First-principles data

W2Sr3O9 (C2/c), interstitial oxygen (O_{i}) / r2SCAN with HSE06 band edges / transition level above valence band (0/-2): 2.09 eV / transition level below conduction band (0/-2): 2.21 eV
Al6Ge5 (R-3c), missing germanium atom (VGe), Wyckoff position 18e at (0.35, 0, 0.25) / r2SCAN with HSE06 band edges / transition level above valence band (-3/-4): 0.77 eV / transition level below conduction band (-3/-4): 0.05 eV
α-AlLiSi2O6, substitutional boron impurity at the silicon site (BSi) / HSE06 / transition level above valence band (+2/+1): 0.56 eV / transition level below conduction band (+2/+1): 6.98 eV / transition level above valence band (+1/0): 0.80 eV / transition level below conduction band (+1/0): 6.74 eV / transition level above valence band (0/-1): 1.63 eV / transition level below conduction band (0/-1): 5.91 eV
Ga4ZnAs4S (R3m), substitutional nitrogen impurity at the sulfur site (NS) / r2SCAN with HSE06 band edges / transition level above valence band (0/-1): 0.04 eV / transition level below conduction band (0/-1): 1.39 eV
beta-Ga2O3 (C2/m), Li on Ga's site next to Li on Ga's site / PBE0 / transition level above valence band (0/-1): 2.45 eV / transition level above valence band (-1/-3): 2.56 eV
cubic Sc2O3, defect pair of a substitutional aluminum impurity at the scandium site and a substitutional aluminum impurity at the scandium site (AlSc–AlSc) / PBE0 / transition level above valence band (+1/0): 1.22 eV / transition level above valence band (0/-1): 5.96 eV
C16H12N2O8 (P-1), Cl on O's site, site 2i at 0.31 0.17 0.72 / r2SCAN+rVV10 with HSE06 band edges / transition level above valence band (+1/0): 1.02 eV / transition level below conduction band (+1/0): 2.22 eV / transition level above valence band (0/-1): 3.10 eV / transition level below conduction band (0/-1): 0.14 eV
Sn4Zn3BaO12 (Im-3), tin-on-zinc antisite (SnZn) / DD-RSH-CAM (remark: further charges may be stable) / transition level above valence band (+2/+1): 4.08 eV / transition level below conduction band (+2/+1): 0.03 eV / transition level above valence band (+1/0): 4.11 eV / transition level below conduction band (+1/0): 0.00 eV
Cd2MgSe2S (Cmc21), substitutional nitrogen impurity at the sulfur site (NS) / r2SCAN+rVV10 with HSE06 band edges (remark: further charges may be stable) / transition level above valence band (0/-1): 0.59 eV / transition level below conduction band (0/-1): 1.87 eV
o-HfO2 (Pca21), defect pair of a substitutional silicon impurity at the hafnium site and a substitutional tantalum impurity at the hafnium site (SiHf–TaHf) / r²SCAN (remark: some electrons of Si_Hf–Ta_Hf(-4) may be the host's own; the host may rearrange around Si_Hf–Ta_Hf(-4)) / transition level above valence band (-2/-4): 4.62 eV
Be2SeS (I-42d), missing selenium atom (VSe) / HSE06 (remark: further charges may be stable) / transition level above valence band (+2/+1): 2.02 eV / transition level below conduction band (+2/+1): 1.68 eV / transition level above valence band (+1/0): 2.09 eV / transition level below conduction band (+1/0): 1.61 eV
monoclinic ZrO2, defect pair of a substitutional chlorine impurity at the oxygen site and interstitial oxygen (Cl_{O}–O_{i}) / HSE06 / transition level above valence band (+1/-1): 2.12 eV / transition level below conduction band (+1/-1): 3.09 eV / transition level above valence band (-1/-2): 5.09 eV / transition level below conduction band (-1/-2): 0.11 eV
Na3Tm2InSe6 (C2/m), Tm on Na's site, site 4g at 0 0.33 0 / r2SCAN+rVV10 with HSE06 band edges (remark: further charges may be stable; 4f levels left out) / transition level above valence band (+2/+1): 2.04 eV / transition level below conduction band (+2/+1): 0.17 eV / transition level above valence band (+1/0): 2.16 eV / transition level below conduction band (+1/0): 0.04 eV
hexagonal delafossite ScCuO2, substitutional carbon impurity at the oxygen site (CO) / r2SCAN with HSE06 band edges (remark: further charges may be stable) / transition level above valence band (0/-1): 1.75 eV / transition level below conduction band (0/-1): 1.92 eV / transition level above valence band (-1/-2): 2.34 eV / transition level below conduction band (-1/-2): 1.33 eV
GaMg2AgS4 (I-42m), silver-on-magnesium antisite (AgMg) / HSE06 / transition level above valence band (+1/0): 0.14 eV / transition level below conduction band (+1/0): 3.13 eV / transition level above valence band (0/-1): 0.82 eV / transition level below conduction band (0/-1): 2.45 eV
MgBi2O4 (C2/m), substitutional nickel impurity at the magnesium site (NiMg) / r2SCAN with HSE06 band edges / transition level above valence band (+2/+1): 0.93 eV / transition level below conduction band (+2/+1): 2.30 eV / transition level above valence band (+1/0): 1.22 eV / transition level below conduction band (+1/0): 2.01 eV